| crystal | symmetry | theory | total spin moment [μB/formula unit] |
|---|---|---|---|
| CuSi2P3 | Cc, #9 | r2SCAN | 0.00 |
| Bi2Ni2S5 | C2/m, #12 | r2SCAN+rVV10 | 0.00 |
| Cs2CoO3 | C2/m, #12 | r2SCAN+rVV10 | 0.00 |
| KBiSe2 | R-3m | PBE | 0.00 |
| HfZr2N | Cmc21, #36 | r2SCAN+rVV10 | 0.00 |
| Ca2Ir2O7 | Fd-3m | r2SCAN+rVV10 | 0.90 |
| AlHfBO5 | P212121 | r2SCAN | 0.00 |
| HfAu2 | I4/mmm, #139 | BEEF-vdW | 0.00 |